When Cr10WMo (Pmma) ((2+2) SL) is calculated with r2SCAN, the mean distance from W to its 8 nearest neighbours is 2.539 Å.